DFT results

(10-11)-oriented PdAuIn2 surface [P-3m1], half a plane of Pd termination above In / DFT-r2SCAN / work function 4.2 eV
CsBiGeO4 [P2_1/m] / DFT-r2SCAN / electron density of states mass 1.9 m_e / effective density of conduction states at 300 K 6.8e+19 per cm³ / distance to the next conduction band 0.00 eV / hole mass 5.5 m_e / hole density of states mass 8.0 m_e / effective density of valence states at 300 K 5.6e+20 per cm³
Ta3Nb2Pt [P4/mmm] / DFT-r2SCAN / width of hyperbolic range 0.00 eV / mean interband ε2 from 800 to 2500 nm 58
CaY2AlO [P4/mmm] / DFT-r2SCAN / formation energy -1.5 eV/atom
SrFeF5 [P21/c] / DFT-HSE06 / computed band gap 5.3 eV
CsLaCo2Br8 [R-3] / r²SCAN+U+rVV10 / distance to the next valence band of its spin 0.01 eV
Ca5PaN5 [C2/m] / DFT-r2SCAN / electron density of states mass 0.45 m_e / effective density of conduction states at 300 K 7.6e+18 per cm³ / distance to the next conduction band 1.85 eV / hole mass 0.79 m_e / hole density of states mass 5.9 m_e / effective density of valence states at 300 K 3.6e+20 per cm³
RbKAuI [R3m] / r²SCAN+rVV10 / energy above hull 98 meV/atom / cohesive energy 2.65 eV/atom / density 4.46 g/cm³ / formation energy with spin-orbit coupling -0.851 eV/atom